Computed values

[AMSET without the carriers' screening of phonons (r²SCAN's bands fitted to HSE06's, with spin-orbit coupling)] Hf3Ni3Sb4 (#220), temperature: 300, bands: hse06, carriers: electrons, doping: 19: AMSET thermopower at n = 10¹⁹ cm⁻³ and T = 300 K = -228 μV K⁻¹, AMSET power factor at 300 K and optimal electron doping = 23.1 μW/(cm K²), (S²σ)_max along the best-performing axis (n-type, T = 300 K, AMSET) = 23.1 μW/(cm K²), best-to-worst-axis S²σ ratio at 300 K from AMSET, at the electron concentration that maximizes the best-axis S²σ = 1.0, ZT at optimal n-type doping (T = 300 K, assumed κL) = 0.46
[r²SCAN] TiRu4Si3 (#47): optical reflectivity R at 450 nm = 49 %, optical reflectivity R at 550 nm = 48 %, optical reflectivity R at 633 nm = 48 %, optical reflectivity R at 650 nm = 48 %